Simulation summary

According to PET-MAD, in a cluster expansion on structures that the potential relaxed and DFT didn't, trigonal ZrTa2C3 (space group P-3m1, No. 164) (pair: Ta Zr) has an order–disorder Tc (MLIP cluster expansion) of 480 K, a complete disordering temperature (MLIP-based cluster expansion) of 500 K, an antisite concentration at 1000 K from a cluster expansion fitted to a machine-learned potential of 66.7 % and an energy of ordering from the cluster expansion of a machine-learned force field of 15 meV atom⁻¹.